With PET-OMat-S (machine-learned potential), we obtain for cubic perovskite caesium cadmium chloride a conventional cell volume (Z = 1) of 151.5 Å³.
With PBE, we obtain for titanium orthosilicate (TiSiO$_4$) (space group #5) a conventional cell volume (Z = 4) of 505.7 Å³ and a volume per atom of 21.07 Å³.
With r²SCAN+U, we obtain for Fe$_2$V$_3$O$_8$ (space group #36) a conventional cell volume of 560.6 Å³ and a number of formula units Z of 4.
Calculations on YWN3 (space group Pmc21) with r2SCAN yield a conventional cell volume of 129.5 Å³ and a number of formula units Z of 2.
With PBEsol, we obtain for CsRbAg$_2$S$_6$ (space group #5) a conventional cell volume of 527.4 Å³ and a number of formula units Z of 2.
With r2SCAN, we obtain for K$_2$Ir$_3$O$_8$ (space group #12) a conventional cell volume (Z = 2) of 393.4 Å³.
With LDA, we obtain for YAl$_3$O$_6$ (space group #146) a conventional cell volume (hexagonal axes) of 281.3 Å³ and a number of atoms in the cell of 30.
With r²SCAN+rVV10, we obtain for Ti$_2$N$_2$IF (space group #15) a conventional cell volume (24 atoms) of 430.8 Å³.
With r2SCAN, we obtain for Ti$_4$TaV$_3$C$_4$ (space group #160) a conventional cell volume (hexagonal axes) of 445.8 Å³ and a number of atoms in the cell of 36.
With GFN1-xTB (tight binding), we obtain for SbB3N4 (space group Pmm2) a conventional cell volume (8 atoms) of 106.9 Å³.
Calculations on MgFe$_4$P$_{12}$ (space group #204) with r2SCAN yield a conventional cell volume (Z = 2) of 466.8 Å³.
With r2SCAN, we obtain for LaPtGa$_2$Al (space group #44) a conventional cell volume of 200.5 Å³, a number of atoms in the cell of 10 and a volume per atom of 20.05 Å³.
With AM05, we obtain for ordered Mg$_{0.25}$Zn$_{0.75}$Se (space group #160) a conventional cell volume (hexagonal axes, 24 atoms) of 581.0 Å³.
Calculations on SrSiP$_2$ (space group #122) with r2SCAN yield a conventional cell volume of 368.0 Å³ and a number of formula units Z of 4.
With r2SCAN, we obtain for Li$_2$CuBN$_2$ (space group #136) a conventional cell volume of 116.2 Å³ and a number of atoms in the cell of 12.
With r2SCAN, we obtain for TiMn (space group #221) a conventional cell volume (Z = 1) of 27.76 Å³.
With SevenNet-l3i5 (machine-learned potential), we obtain for scandium tantalate (ScTaO$_4$) (space group #14) a conventional cell volume (Z = 2) of 146.2 Å³.
With MACE-MPA-0 (machine-learned potential), we obtain for CeRhIn$_5$ (space group #123) a conventional cell volume of 167.7 Å³ and a number of atoms in the cell of 7.
With PBE, we obtain for WNbCSi (space group #156) a conventional cell volume of 53.14 Å³, a number of atoms in the cell of 4 and a volume per atom of 13.28 Å³.
With r2SCAN, we obtain for TiPd3 (space group I4/mmm) a conventional cell volume (8 atoms) of 118.7 Å³.
With r2SCAN, we obtain for AgAuCuSbSe$_4$ (space group #16) a conventional cell volume (8 atoms) of 187.3 Å³.
Calculations on ZrSc7As4 (space group I-42m) with HSE06 yield a conventional cell volume (Z = 2) of 476.6 Å³.
Calculations on zinc-blende aluminum arsenide (space group #216) with MS2 yield a conventional cell volume (8 atoms) of 183.8 Å³.
With PBEsol, we obtain for Ba$_3$MoO$_6$ (space group #148) a conventional cell volume (hexagonal axes, Z = 6) of 1076 Å³ and a volume per atom of 17.94 Å³.
Calculations on β-zirconium monosilicide with PBEsol yield a conventional cell volume (Z = 4) of 137.9 Å³.
With PBEsol, we obtain for Ba$_4$Bi$_2$O (space group #107) a conventional cell volume (Z = 2) of 508.3 Å³ and a volume per atom of 36.31 Å³.
With PBE+D3(BJ), we obtain for CdPb$_3$O$_4$ (space group #99) a conventional cell volume (Z = 1) of 152.2 Å³.
With MACE-MPA-0 (machine-learned potential), we obtain for Ni$_3$GeSi$_2$ (space group #25) a conventional cell volume of 144.9 Å³ and a number of formula units Z of 2.
With AM05, we obtain for BaPdS2O6 (space group C2/c) a conventional cell volume (Z = 4) of 645.7 Å³.
Calculations on Ag2HgGaF6 (space group C2/m) with LDA yield a conventional cell volume (Z = 2) of 249.7 Å³.
Calculations on AlN (space group F-43m) with PBEsol yield a conventional cell volume of 83.89 Å³ and a number of formula units Z of 4.
Calculations on ordered InP$_{0.75}$Sb$_{0.25}$ (space group #160) with PET-OMat-S (machine-learned potential) yield a conventional cell volume (hexagonal axes, 24 atoms) of 690.3 Å³ and a volume per atom of 28.76 Å³.